Calculated properties

| Compound | Theory | Remark | Result |
|---|---|---|---|
| monoclinic LaTaO4(100) on a cubic Si(110) substrate | r²SCAN+rVV10 | - | W_sep 1.40 J m-2; shortest interatomic distance across the interface 1.75 Å; interface dipole potential -3.23 eV |
| orthorhombic SrRuO3(010) on a cubic ZrIr3(100) substrate | r²SCAN+rVV10 | - | W_sep 4.43 J m-2; shortest interatomic distance across the interface 1.96 Å; work function of the film minus that of the substrate 0.07 eV |
| Mo(110)–TiO2(101) (rutile type) interface | r²SCAN+rVV10 | this method failed a lab check: a work of adhesion's change between two substrates | W_sep 2.50 J m-2; W_adh (upper limit 2 × metal surface energy) 2.50 J m-2; Young contact angle θ_Y 105 deg |
| monoclinic MoO2(010) on a fcc Al(100) substrate, fit 3 | r²SCAN+rVV10 | - | W_sep 2.56 J m-2; shortest interatomic distance across the interface 1.71 Å; work function of the film minus that of the substrate 1.83 eV |
| Fm-3m CaS(100) on F-43m AlP(110) | r²SCAN+rVV10 | - | W_sep 0.407 J m-2; shortest interatomic distance across the interface 2.39 Å; interface dipole potential -1.30 eV |
| tetragonal TaO2(100) on a SnSe(100) [Pnma] substrate | r²SCAN+rVV10 | this method failed a lab check: work of separation | W_sep 0.208 J m-2 |
| Nb(110)–Ti-terminated 211 MAX-type Ti2SC(0001) interface | r²SCAN+rVV10 | - | W_sep 4.15 J m-2; W_adh (upper limit 2 × metal surface energy) 4.15 J m-2; Young contact angle θ_Y 47.7 deg; film–substrate separation 2.53 Å |
| tetragonal Ta2B(001) on a tetragonal LiOH(001) substrate | r²SCAN+rVV10 | this method failed a lab check: work of separation | W_sep 0.525 J m-2 |
| CuAu(101)–aluminium diboride-type ScB2(10−11) interface | r²SCAN+rVV10 | - | W_sep 3.12 J m-2; W_adh (upper limit 2 × metal surface energy) 2.81 J m-2; Young contact angle θ_Y 0 deg; film–substrate separation 1.79 Å |
| fcc Ag(111) on a tetragonal HfO2(001) substrate | r²SCAN+rVV10 | this method failed a lab check: work of separation | W_sep 0.680 J m-2 |
| orthorhombic NaAlF4(010) on a monoclinic InTaO4(110) substrate | r²SCAN+rVV10 | - | W_sep 1.17 J m-2; shortest interatomic distance across the interface 2.26 Å; interface dipole potential -1.11 eV |
| cubic LaS(100) on a cubic ZrOS(100) substrate | r²SCAN+rVV10 | this method failed a lab check: work of separation | W_sep 1.86 J m-2 |
| hexagonal Zr(10-10) on a HfO2(001) [Pbca] substrate | r²SCAN+rVV10 | this method failed a lab check: work of separation | W_sep 2.83 J m-2 |
| K(110)–rhenium diboride-type ReB2(10−10) interface | r²SCAN+rVV10 | - | W_sep 1.43 J m-2; W_adh (upper limit 2 × metal surface energy) 0.26 J m-2; Young contact angle θ_Y 0 deg; film–substrate separation 2.66 Å |
| hexagonal TaSi2(0001) on a rock-salt TmN(100) substrate | r²SCAN+rVV10 | this method failed a lab check: work of separation | W_sep 1.90 J m-2 |
| orthorhombic V2B3(010) on a tetragonal Sr3Ti2O7(001) substrate | r²SCAN+rVV10 | this method failed a lab check: work of separation | W_sep 1.26 J m-2 |
| rhombohedral InSe(0001) on a tetragonal SrWO4(101) substrate, fit 2 | r²SCAN+rVV10 | - | W_sep 0.294 J m-2; shortest interatomic distance across the interface 3.08 Å; interface dipole potential 0.264 eV |
| P63/mmc VP(10-10) on P21/c Ba2Bi2O5(100) | r²SCAN+rVV10 | this method failed a lab check: work of separation | W_sep 0.93 J m-2 |
| tetragonal Na2HgO2(110) on a cubic GaAs(110) substrate | r²SCAN+rVV10 | - | W_sep 0.62 J m-2; shortest interatomic distance across the interface 1.92 Å; interface dipole potential -2.25 eV |
| monoclinic Pt3Si(11-1) on a hexagonal WC(11-20) substrate | r²SCAN+rVV10 | - | W_sep 4.79 J m-2; shortest interatomic distance across the interface 2.12 Å; work function of the film minus that of the substrate 0.401 eV |
| 1T-PdTe2(0001) on a tetragonal Ti5Se4(110) substrate | r²SCAN+rVV10 | - | W_sep 0.843 J m-2; shortest interatomic distance across the interface 2.71 Å; work function of the film minus that of the substrate 1.26 eV |
| orthorhombic InBr(010) on a cubic InP(110) substrate | r²SCAN+rVV10 | - | W_sep 0.426 J m-2; shortest interatomic distance across the interface 2.62 Å; interface dipole potential -0.709 eV |
| cubic FeRh(100) on a cubic CaO(100) substrate | r²SCAN+rVV10 | this method failed a lab check: work of separation | W_sep 1.10 J m-2 |
| bilayer VTe2 | r²SCAN+rVV10 | this method failed a lab check: work of separation | work of separation W_sep 0.359 J m-2 |